Simulation summary

Within r²SCAN+rVV10, monoclinic C$_{10}$H$_{10}$ClN$_3$O$_2$S in #9 is found to have a C 2p PDOS per atom integrated over occupied states of 2.8, an occupied C 2p band centre relative to the VBM of -4.49 eV, a H 1s PDOS per atom integrated over occupied states of 0.6, an occupied H 1s band centre relative to the VBM of -5.45 eV, an O 2p PDOS per atom integrated over occupied states of 4.8 and an occupied O 2p band centre relative to the VBM of -3.28 eV.
LaY2Pd9 in R-3m was studied in DFT (r2SCAN), where its La 5d PDOS per atom integrated over occupied states equals 1.9, its E$_F$-referenced center of mass of the occupied La 5d partial DOS equals -2.74 eV, its La 4f PDOS per atom integrated over occupied states equals 0.2, its E$_F$-referenced center of mass of the occupied La 4f partial DOS equals -2.21 eV, its Y 4d PDOS per atom integrated over occupied states equals 1.8 and its E$_F$-referenced center of mass of the occupied Y 4d partial DOS equals -2.81 eV.
HfCo4Ir in F-43m was studied in DFT (r2SCAN), where its Hf 5d PDOS per atom integrated over occupied states equals 3.3, its E$_F$-referenced center of mass of the occupied Hf 5d partial DOS equals -3.09 eV, its Co 3d PDOS per atom integrated over occupied states equals 7.7, its E$_F$-referenced center of mass of the occupied Co 3d partial DOS equals -3.02 eV, its Ir 5d PDOS per atom integrated over occupied states equals 8.0 and its E$_F$-referenced center of mass of the occupied Ir 5d partial DOS equals -3.12 eV.
Within DFT (r2SCAN), monoclinic La$_3$Rh$_2$Ge$_4$ in #12 is found to have a Ge 4s PDOS per atom integrated over occupied states of 1.3, an E$_F$-referenced center of mass of the occupied Ge 4s partial DOS of -8.62 eV, a Ge 4p PDOS per atom integrated over occupied states of 2.8 and an E$_F$-referenced center of mass of the occupied Ge 4p partial DOS of -2.65 eV.
Within r²SCAN+rVV10, rhombohedral PbBi$_6$S$_{10}$ in #166 is found to have a Pb 6s PDOS per atom integrated over occupied states of 1.9, an occupied Pb 6s band centre relative to the VBM of -6.96 eV, a Pb 6p PDOS per atom integrated over occupied states of 1.6, a Bi 6s PDOS per atom integrated over occupied states of 2.0, an occupied Bi 6s band centre relative to the VBM of -10.12 eV and a Bi 6p PDOS per atom integrated over occupied states of 2.2.
Within DFT (r2SCAN), tetragonal Ba$_2$Cu$_4$Sb$_3$As in #115 is found to have a Ba 5p PDOS per atom integrated over occupied states of 6.0, an E$_F$-referenced center of mass of the occupied Ba 5p partial DOS of -13.46 eV, a Cu 3d PDOS per atom integrated over occupied states of 9.8, an E$_F$-referenced center of mass of the occupied Cu 3d partial DOS of -2.95 eV, a Sb 5s PDOS per atom integrated over occupied states of 1.7 and an E$_F$-referenced center of mass of the occupied Sb 5s partial DOS of -9.43 eV.
monoclinic Fe$_2$CoZnC in #12 was studied in DFT (r2SCAN), where its C 2p PDOS per atom integrated over occupied states equals 3.6 and its E$_F$-referenced center of mass of the occupied C 2p partial DOS equals -5.48 eV.
rhombohedral Sr$_2$Cu$_7$ in #166 was studied in DFT (r2SCAN), where its Cu 3d PDOS per atom integrated over occupied states equals 9.8 and its E$_F$-referenced center of mass of the occupied Cu 3d partial DOS equals -3.09 eV.
monoclinic La$_2$Mg$_3$Ni$_2$In in #8 was studied in DFT (r2SCAN), where its La 5d PDOS per atom integrated over occupied states equals 2.7, its E$_F$-referenced center of mass of the occupied La 5d partial DOS equals -1.92 eV, its La 4f PDOS per atom integrated over occupied states equals 0.2, its E$_F$-referenced center of mass of the occupied La 4f partial DOS equals -1.33 eV, its Ni 3d PDOS per atom integrated over occupied states equals 9.0 and its E$_F$-referenced center of mass of the occupied Ni 3d partial DOS equals -1.76 eV.
hexagonal LiY$_3$SiS$_7$ in #173 was studied in DFT (r2SCAN), where its Y 4d PDOS per atom integrated over occupied states equals 1.7, its Si 3p PDOS per atom integrated over occupied states equals 2.2, its S 3p PDOS per atom integrated over occupied states equals 4.8 and its occupied S 3p band centre relative to the VBM equals -2.14 eV.
monoclinic Zr$_2$TiTe$_6$ in #12 was studied in r²SCAN+rVV10, where its Zr 4d PDOS per atom integrated over occupied states equals 2.9, its Ti 3d PDOS per atom integrated over occupied states equals 2.7, its E$_F$-referenced center of mass of the occupied Ti 3d partial DOS equals -2.40 eV, its Te 5s PDOS per atom integrated over occupied states equals 1.8, its E$_F$-referenced center of mass of the occupied Te 5s partial DOS equals -11.13 eV and its Te 5p PDOS per atom integrated over occupied states equals 4.4.
orthorhombic ScZr$_2$NiCu$_2$In$_3$ in #38 was studied in DFT (r2SCAN), where its Sc 3d PDOS per atom integrated over occupied states equals 1.9, its E$_F$-referenced center of mass of the occupied Sc 3d partial DOS equals -1.83 eV, its Zr 4d PDOS per atom integrated over occupied states equals 3.1, its E$_F$-referenced center of mass of the occupied Zr 4d partial DOS equals -1.94 eV, its Ni 3d PDOS per atom integrated over occupied states equals 8.9 and its E$_F$-referenced center of mass of the occupied Ni 3d partial DOS equals -1.94 eV.
Within DFT (r2SCAN), rhombohedral La$_6$RuIr in #148 is found to have an Ir 5d PDOS per atom integrated over occupied states of 7.9 and an E$_F$-referenced center of mass of the occupied Ir 5d partial DOS of -3.09 eV.
monoclinic Na$_4$Ni$_3$Sb$_2$O$_{10}$ in #12 was studied in r²SCAN+U, where its Ni 3d PDOS per atom integrated over occupied states equals 8.2, its occupied Ni 3d band centre relative to the VBM equals -2.44 eV, its Sb 5s PDOS per atom integrated over occupied states equals 0.7, its occupied Sb 5s band centre relative to the VBM equals -8.14 eV, its Sb 5p PDOS per atom integrated over occupied states equals 1.1 and its occupied Sb 5p band centre relative to the VBM equals -4.99 eV.
triclinic C$_6$H$_{28}$As$_4$N$_2$O$_{20}$Zn$_4$ in #2 was studied in r²SCAN+rVV10, where its N 2p PDOS per atom integrated over occupied states equals 3.0, its occupied N 2p band centre relative to the VBM equals -6.53 eV, its H 1s PDOS per atom integrated over occupied states equals 0.5, its occupied H 1s band centre relative to the VBM equals -5.60 eV, its Zn 3d PDOS per atom integrated over occupied states equals 9.9 and its occupied Zn 3d band centre relative to the VBM equals -3.75 eV.
Within DFT (r2SCAN), orthorhombic Ce$_2$Ni$_3$Si$_5$ in #72 is found to have a Si 3p PDOS per atom integrated over occupied states of 2.8 and an E$_F$-referenced center of mass of the occupied Si 3p partial DOS of -3.89 eV.
monoclinic C$_4$H$_4$N$_4$O$_2$Zn in #14 was studied in r²SCAN+rVV10, where its N 2p PDOS per atom integrated over occupied states equals 3.4, its occupied N 2p band centre relative to the VBM equals -3.65 eV, its H 1s PDOS per atom integrated over occupied states equals 0.7 and its occupied H 1s band centre relative to the VBM equals -4.52 eV.
monoclinic CsCrP$_2$O$_7$ in #14 was studied in r²SCAN+U, where its O 2p PDOS per atom integrated over occupied states equals 5.1 and its occupied O 2p band centre relative to the VBM equals -3.46 eV.
Within DFT (r2SCAN), orthorhombic PdPt$_2$Zn$_8$ in #71 is found to have a Pd 4d PDOS per atom integrated over occupied states of 9.6, an E$_F$-referenced center of mass of the occupied Pd 4d partial DOS of -3.56 eV, a Pt 5d PDOS per atom integrated over occupied states of 9.4, an E$_F$-referenced center of mass of the occupied Pt 5d partial DOS of -3.65 eV, a Zn 3d PDOS per atom integrated over occupied states of 10 and an E$_F$-referenced center of mass of the occupied Zn 3d partial DOS of -7.62 eV.
Within DFT (r2SCAN), Sc8RuIr2 in C2/m is found to have a Sc 3d PDOS per atom integrated over occupied states of 1.9, an E$_F$-referenced center of mass of the occupied Sc 3d partial DOS of -1.69 eV, a Ru 4d PDOS per atom integrated over occupied states of 7.6, an E$_F$-referenced center of mass of the occupied Ru 4d partial DOS of -2.15 eV, an Ir 5d PDOS per atom integrated over occupied states of 8.1 and an E$_F$-referenced center of mass of the occupied Ir 5d partial DOS of -2.88 eV.
rhombohedral BaCd$_2$(PO$_4$)$_2$ in #148 was studied in DFT (r2SCAN), where its Ba 5p PDOS per atom integrated over occupied states equals 6.0, its occupied Ba 5p band centre relative to the VBM equals -10.13 eV, its Cd 4d PDOS per atom integrated over occupied states equals 9.9, its occupied Cd 4d band centre relative to the VBM equals -6.65 eV, its P 3p PDOS per atom integrated over occupied states equals 1.1 and its occupied P 3p band centre relative to the VBM equals -4.75 eV.
Co2Pd2Pt5 in P-1 was studied in DFT (r2SCAN), where its Co 3d PDOS per atom integrated over occupied states equals 7.6, its E$_F$-referenced center of mass of the occupied Co 3d partial DOS equals -2.83 eV, its Pd 4d PDOS per atom integrated over occupied states equals 9.3, its E$_F$-referenced center of mass of the occupied Pd 4d partial DOS equals -3.01 eV, its Pt 5d PDOS per atom integrated over occupied states equals 9.0 and its E$_F$-referenced center of mass of the occupied Pt 5d partial DOS equals -3.41 eV.
Within DFT (r2SCAN), orthorhombic Ag(AsF$_6$)F in #62 is found to have an Ag 4d PDOS per atom integrated over occupied states of 9.3, an occupied Ag 4d band centre relative to the VBM of -1.81 eV, an As 4s PDOS per atom integrated over occupied states of 0.6, an occupied As 4s band centre relative to the VBM of -9.59 eV, an As 4p PDOS per atom integrated over occupied states of 0.9 and an occupied As 4p band centre relative to the VBM of -5.84 eV.
rhombohedral Ba$_2$CaPd$_9$ in #166 was studied in DFT (r2SCAN), where its Ba 5p PDOS per atom integrated over occupied states equals 5.9, its E$_F$-referenced center of mass of the occupied Ba 5p partial DOS equals -13.20 eV, its Pd 4d PDOS per atom integrated over occupied states equals 9.5 and its E$_F$-referenced center of mass of the occupied Pd 4d partial DOS equals -2.36 eV.
tetragonal Y$_2$PtGa$_8$ in #123 was studied in DFT (r2SCAN), where its Y 4d PDOS per atom integrated over occupied states equals 2.4, its E$_F$-referenced center of mass of the occupied Y 4d partial DOS equals -2.94 eV, its Pt 5d PDOS per atom integrated over occupied states equals 8.9, its E$_F$-referenced center of mass of the occupied Pt 5d partial DOS equals -4.66 eV, its Ga 4s PDOS per atom integrated over occupied states equals 1.1 and its E$_F$-referenced center of mass of the occupied Ga 4s partial DOS equals -6.47 eV.
triclinic YBi$_7$Ti$_6$O$_{24}$ in #1 was studied in DFT (r2SCAN), where its Y 4d PDOS per atom integrated over occupied states equals 1.1, its occupied Y 4d band centre relative to the VBM equals -3.12 eV, its Bi 6s PDOS per atom integrated over occupied states equals 1.8, its occupied Bi 6s band centre relative to the VBM equals -8.16 eV, its Bi 6p PDOS per atom integrated over occupied states equals 1.3 and its occupied Bi 6p band centre relative to the VBM equals -3.79 eV.
Within DFT (r2SCAN), monoclinic RuSi in #14 is found to have a Ru 4d PDOS per atom integrated over occupied states of 7.5, an E$_F$-referenced center of mass of the occupied Ru 4d partial DOS of -3.07 eV, a Si 3p PDOS per atom integrated over occupied states of 2.6 and an E$_F$-referenced center of mass of the occupied Si 3p partial DOS of -4.71 eV.
orthorhombic Rb$_2$Zn$_3$GeP$_4$ in #21 was studied in DFT (r2SCAN), where its Ge 4p PDOS per atom integrated over occupied states equals 2.5, its P 3p PDOS per atom integrated over occupied states equals 4.4 and its occupied P 3p band centre relative to the VBM equals -2.43 eV.
tetragonal Nb$_5$Ge$_3$ in #140 was studied in DFT (r2SCAN), where its Nb 4d PDOS per atom integrated over occupied states equals 4.3, its E$_F$-referenced center of mass of the occupied Nb 4d partial DOS equals -2.33 eV, its Ge 4s PDOS per atom integrated over occupied states equals 1.2, its E$_F$-referenced center of mass of the occupied Ge 4s partial DOS equals -9.54 eV, its Ge 4p PDOS per atom integrated over occupied states equals 2.8 and its E$_F$-referenced center of mass of the occupied Ge 4p partial DOS equals -3.69 eV.
rhombohedral MnPd$_4$Al$_3$ in #166 was studied in DFT (r2SCAN), where its Mn 3d PDOS per atom integrated over occupied states equals 5.4, its E$_F$-referenced center of mass of the occupied Mn 3d partial DOS equals -3.46 eV, its Pd 4d PDOS per atom integrated over occupied states equals 9.4, its E$_F$-referenced center of mass of the occupied Pd 4d partial DOS equals -3.95 eV, its Al 3p PDOS per atom integrated over occupied states equals 2.3 and its E$_F$-referenced center of mass of the occupied Al 3p partial DOS equals -4.05 eV.
monoclinic FrMnF$_4$·2H$_2$O in #15 was studied in r²SCAN+U, where its F 2p PDOS per atom integrated over occupied states equals 5.7 and its occupied F 2p band centre relative to the VBM equals -3.38 eV.
Within DFT (r2SCAN), tetragonal Zr$_{12}$CuAl$_3$ in #123 is found to have a Zr 4d PDOS per atom integrated over occupied states of 3.1, an E$_F$-referenced center of mass of the occupied Zr 4d partial DOS of -1.49 eV, a Cu 3d PDOS per atom integrated over occupied states of 9.6, an E$_F$-referenced center of mass of the occupied Cu 3d partial DOS of -2.79 eV, an Al 3p PDOS per atom integrated over occupied states of 2.4 and an E$_F$-referenced center of mass of the occupied Al 3p partial DOS of -2.22 eV.